Computed values

Task: estimate the r²SCAN result for Sr6Fe(CN2)2N3 (P21212).
Answer: elastic constant (C44) 21.9 GPa, elastic constant (C55) 27.2 GPa and elastic constant (C66) 31.1 GPa

Task: estimate the r²SCAN result for RuCo₃La₂Ge₄ (#115).
Answer: elastic constant (C11) 215 GPa, elastic constant (C12) 71.1 GPa, elastic constant (C13) 76.5 GPa, elastic constant (C33) 149 GPa, elastic constant (C44) 76.5 GPa and elastic constant (C66) 78.8 GPa

Q: What does r2SCAN+rVV10 give for C₁₀H₁₀N₈ (#14)?
A: The elastic constant (C11) is 18.9 GPa, the elastic constant (C12) is 12.7 GPa, the elastic constant (C13) is 13.0 GPa, the elastic constant (C22) is 25.9 GPa, the elastic constant (C23) is 13.9 GPa and the elastic constant (C33) is 41.7 GPa.

Q: What does r2SCAN+rVV10 give for C₈H₁₀Li₄O₁₃ (#20)?
A: The elastic constant (C44) is 13.3 GPa, the elastic constant (C55) is 9.8 GPa and the elastic constant (C66) is 22.7 GPa.